DFT results

At the r²SCAN+DMFT at 600 K with a fixed double counting, paramagnetic level, Ti$_3$CoB [Pm-3m, cubic] (double counting: fixed, bands: r2scan, kelvin: 600) shows a DMFT-calculated electronic gap of the paramagnet of 0.0 eV, a ratio of the DMFT effective mass to the band mass of 1.39, a DMFT electronic specific heat coefficient per formula unit of 27.9 mJ/(mol K²), a largest dynamically screened local magnetic moment along a single axis in the paramagnetic phase (DMFT) of 0.54 μ_B and a highest DMFT-calculated instantaneous local moment along the quantization axis of 1.56 μ_B. According to r2SCAN, skutterudite rhodium triarsenide has an average Rh Bader charge of -0.12 e and an average As Bader charge of 0.04 e. According to r²SCAN+rVV10, Hg$_3$Te$_2$Se [C2, monoclinic] has a crystallographic density D$_x$ of 8.80 g/cm3, a formation energy ΔE$_{cp}$ relative to the most competing phases of 13 meV/atom and a cohesive energy per atom of 1.84 eV atom⁻¹. At the r²SCAN+rVV10 level, KSbTeSe [P3m1, trigonal] shows an electron effective mass m* of 0.18 m0. At the r2SCAN level, CaAuSn [Imm2, orthorhombic] shows a 5d-projected electron count per Au site in the occupied bands of 9.7, a centre of gravity of the occupied Au 5d states with respect to the Fermi energy of -5.11 eV, a 5s-projected electron count per Sn site in the occupied bands of 1.6, a centre of gravity of the occupied Sn 5s states with respect to the Fermi energy of -7.95 eV, a 5p-projected electron count per Sn site in the occupied bands of 3.5 and a centre of gravity of the occupied Sn 5p states with respect to the Fermi energy of -3.04 eV. According to r²SCAN shifted to the HSE06 gap, Al3Cm3Si3O12N2 [C2] has a n(589 nm) at 15° from c of 1.90, an index of refraction at 589 nm along a principal axis tilted 14° from a of 1.91 and a refractive index n$_b$ at 589 nm of 1.93. According to r²SCAN+rVV10, In substituting for Cd (site 1 of 2) in Mg2BeCdS4 [R3m] (1 in 6) (remark: doubtful: it includes the strain energy of another functional's geometry) has a ΔE$_{sub}$ of 1.3 eV. According to r2SCAN, a (211) slab of AgInSnSeS$_3$ [Ima2, orthorhombic] has a surface energy σ of 0.4 J m-2. At the r2SCAN level, Ti$_2$Pd$_3$Au$_6$ [C2/m, monoclinic] shows a ρλ along the worst axis of 28.1 ×10⁻¹⁶ Ω m². According to r²SCAN+U, Sc$_3$MoO$_6$ [R-3, rhombohedral] (at 300 K) has a 3rd-order/2nd-order force ratio in percent for thermal displacements with classical statistics of 15, a four-phonon share of heat-carrying phonon scattering in per cent of 3 and a percentage contribution of tunneling to thermal conductivity of 5. At the PET-OMat-S (machine-learned potential) level, Ba$_2$SrCa$_7$Cd$_2$ [I4mm, tetragonal] shows a G$_{Hill}$ of 8.81 GPa, a Hill Young's modulus E$_H$ of 22.31 GPa, a second-order elastic constant C$_{11}$ of 25.49 GPa, a second-order elastic constant C$_{12}$ of 11.09 GPa, a second-order elastic constant C$_{13}$ of 12.62 GPa and a second-order elastic constant C$_{33}$ of 19.76 GPa. At the HSE06 level, TaMo$_2$ [Cmcm, orthorhombic] shows a mean density of states in a window of roughly ±0.2 eV centred on E$_F$ of 0.436 states/eV per atom. At the r2SCAN level, Mg$_3$SbP [R3c, rhombohedral] shows a G of 28 GPa and an elastic modulus of 70 GPa. According to HSE06, CaGe4O9 [C2] (-0.5% biaxial strain in the (010) plane) has a calculated minimum direct band gap of 5.221 eV. According to r2SCAN, Li$_5$AgS$_3$ [C2/c, monoclinic] has a cell volume per atom of 16 A^3/atom. According to r²SCAN+rVV10 with HSE06 band edges, the GaSb(110) (F-43m)/La$_2$Zr$_2$O$_7$(110) (Fd-3m) heterointerface has a ΔE$_v$ (film relative to the substrate) of 3.34 eV and a ΔE$_c$ (film relative to the substrate) of -1.60 eV. At the vdW-DF3-opt1 level, AlSiCN [P3m1, trigonal] (-1.5% biaxial strain in the (11-20) plane) shows a cell volume per atom of 10 A^3/atom. At the r2SCAN level, Ca$_2$LaCu$_4$Ga$_2$ [C2/m, monoclinic] shows a cell volume per atom of 20 A^3/atom. At the r2SCAN level, La$_2$AgGa$_{10}$ [I4/mmm, tetragonal] shows a C11 of 99.5 GPa, a C12 of 71.1 GPa, a C13 of 49.8 GPa, a C33 of 139 GPa, a C44 of 49.8 GPa and a C66 of 34.1 GPa. At the r²SCAN+U level, MgCoGe2O6 [P-1] shows a C45 of 2.5 GPa, a C46 of 4.1 GPa and a C56 of -4.4 GPa. According to PBEsol, FeCo$_5$Ga$_4$ [P4/mmm, tetragonal] has a mean density of states in a window of roughly ±0.2 eV centred on E$_F$ of 0.555 states/eV per atom, a spin polarization near E$_F$ of 13.57 % and a largest single-site spin moment (m$_{max}$) of 2.774 μ_B. According to r²SCAN+rVV10 with HSE06 band edges, R-3 La4Ti3O12(0001) on P63/mmc MoS2(0001) has a ΔE$_v$ (film relative to the substrate) of -0.66 eV and a ΔE$_c$ (film relative to the substrate) of 2.38 eV. At the MS-PBEl level, a (11-20) slab of WAlN$_2$ [P3m1, trigonal] (4.5 Å film) shows a calculated energy gap of 0.2 eV. At the r²SCAN+rVV10 level, rutile-type calcium dichloride shows a convex hull distance ΔE$_{hull}$ of 13 meV/atom, a cohesive energy per atom of 4.41 eV atom⁻¹ and a crystallographic density D$_x$ of 2.19 g/cm3. Experiment gives CaCl2 (Pnnm) a cohesive energy of 290.7 kcal/mol and a density of 2147 kg/m³.